Compound; System; Method; Remark; Result
amorphous Al2O3; interstitial F, mean over sites, Fermi level at the valence band's top, against F2 molecules; HSE06; "this method failed its lab check; a learned potential made the glass"; "formation energy (charge 0) -0.82 eV; formation energy (charge -1) 0.08 eV"
amorphous GeO2; interstitial Cl, mean over sites, Fermi level at the valence band's top, against Cl2 molecules; r2SCAN; "the same calculation in HSE06 failed its lab check; a learned potential made the glass"; "formation energy (charge +1) -0.33 eV; formation energy (charge 0) 0.81 eV; formation energy (charge -1) 2.15 eV"
amorphous HfAl2O5; interstitial Li, mean over sites, Fermi level at the valence band's top, against bcc Li; r2SCAN; "the same calculation in HSE06 failed its lab check; a learned potential made the glass"; "formation energy (charge +1) -4.14 eV; formation energy (charge 0) -0.03 eV"
Hf–O glass (33.3 at.% Hf and 66.7 at.% O); Zn atom occupying a Hf site (Zn_Hf), site-averaged, EF at VBM, referenced to hcp Zn and hcp Hf; r2SCAN; "the same calculation in HSE06 failed its lab check; a learned potential made the glass"; "formation energy (charge 0) 8.64 eV; formation energy (charge -1) 9.69 eV; formation energy (charge -2) 10.15 eV"
Ta–O glass (28.6 at.% Ta and 71.4 at.% O); N interstitial (N_i), site-averaged, EF − E_VBM = 0, N2 molecules as the reservoir; HSE06; "this method failed its lab check; a learned potential made the glass"; "formation energy (charge +1) 1.03 eV; formation energy (charge 0) 3.50 eV; formation energy (charge -1) 6.59 eV; formation energy (charge -2) 9.94 eV; formation energy (charge -3) 12.37 eV"
La–Al–O glass (20 at.% La, 20 at.% Al and 60 at.% O); Nb atom occupying an Al site (Nb_Al), site-averaged value, EF = Ev, elemental references Nb (A2, bcc) and Al (A1, fcc); r2SCAN; "the same calculation in HSE06 failed its lab check; a learned potential made the glass"; "formation energy (charge +2) -2.32 eV; formation energy (charge +1) 0.43 eV; formation energy (charge 0) 3.76 eV; formation energy (charge -1) 7.66 eV"
Ti–O glass (33.3 at.% Ti and 66.7 at.% O); Cl atom occupying an O site (Cl_O), site mean, εF = ε_VBM, chemical potentials taken from the total energies of the Cl2 and O2 molecules; HSE06; "this method failed its lab check; a learned potential made the glass; the carrier often lies away from the defect"; formation energy (charge -1) 6.41 eV
Si–N–O glass (40 at.% Si, 40 at.% N and 20 at.% O); Cl interstitial (Cl_i), site-averaged, EF − E_VBM = 0, Cl2 molecules as the reservoir; HSE06; "this method failed its lab check in oxides; a learned potential made the glass"; "formation energy (charge +1) 0.84 eV; formation energy (charge 0) 2.00 eV; formation energy (charge -1) 2.95 eV"
Zr–O glass (33.3 at.% Zr and 66.7 at.% O); O vacancy (V_O), site-averaged, EF − E_VBM = 0, O2 molecules as the reservoir; HSE06; "this method failed its lab check; a learned potential made the glass"; "formation energy (charge +2) -2.85 eV; formation energy (charge +1) 1.40 eV; formation energy (charge 0) 5.76 eV; formation energy (charge -1) 10.39 eV"
Sr–Ti–O glass (20 at.% Sr, 20 at.% Ti and 60 at.% O); H atom occupying an O site (H_O), site mean, εF = ε_VBM, chemical potentials taken from the total energies of the H2 and O2 molecules; HSE06; "this method failed its lab check; a learned potential made the glass"; "formation energy (charge +1) 0.72 eV; formation energy (charge 0) 4.64 eV"
silicon-nitrogen glass (42.9 at.% Si and 57.1 at.% N); Ni interstitial (Ni_i), site average, EF = Ev, relative to fcc Ni metal; r2SCAN; "the same calculation in HSE06 failed its lab check in oxides; a learned potential made the glass"; "formation energy (charge +3) 0.81 eV; formation energy (charge +2) -0.02 eV; formation energy (charge +1) 0.33 eV; formation energy (charge 0) 1.72 eV"
Ga–O glass (40 at.% Ga and 60 at.% O); Zr atom occupying a Ga site (Zr_Ga), ⟨E_f⟩ over sites, EF = 0 relative to VBM, elemental references Zr (ω phase) and Ga (α phase); r2SCAN; "the same calculation in HSE06 failed its lab check; a learned potential made the glass"; formation energy (charge +1) -5.86 eV
amorphous HfSiO4; As on Hf's site, mean over sites, Fermi level at the valence band's top, against black As and hcp Hf; r2SCAN; "the same calculation in HSE06 failed its lab check; a learned potential made the glass"; "formation energy (charge +1) 6.59 eV; formation energy (charge 0) 8.44 eV; formation energy (charge -1) 9.51 eV"
Zr–Al–O glass (18.2 at.% Zr, 18.2 at.% Al and 63.6 at.% O); As atom occupying an Al site (As_Al), average over sites, Fermi level at the valence band maximum, elemental references black arsenic and fcc aluminum; r2SCAN; "the same calculation in HSE06 failed its lab check; a learned potential made the glass"; "formation energy (charge +2) 2.54 eV; formation energy (charge +1) 4.70 eV; formation energy (charge 0) 5.70 eV; formation energy (charge -1) 9.44 eV"
amorphous InGaZnO4; Y on In's site, mean over sites, Fermi level at the valence band's top, against hcp Y and tetragonal In; r2SCAN; "the same calculation in HSE06 failed its lab check; a learned potential made the glass"; "formation energy (charge +1) -4.82 eV; formation energy (charge 0) -4.96 eV"
amorphous In2O3; interstitial Ni, mean over sites, Fermi level at the valence band's top, against fcc Ni; r2SCAN; "the same calculation in HSE06 failed its lab check; a learned potential made the glass"; "formation energy (charge +4) -3.03 eV; formation energy (charge +3) -3.44 eV; formation energy (charge +2) -2.86 eV"